We ran r2SCAN meta-GGA on Pd3Pb on β-Ga2O3 (001) and found that its interface energy is 1.80 J/m².

When dinickel silicide on silicon (001), with Te segregated at the interface is calculated with r2SCAN meta-GGA, the interface energy is 1.22 J/m².

We ran r2SCAN meta-GGA on IrSn2 on silicon (001) and found that its interface energy is 0.47 J/m².

When SrSi on Si(001), with segregated S is calculated with r2SCAN meta-GGA, the interface energy is -0.01 J/m².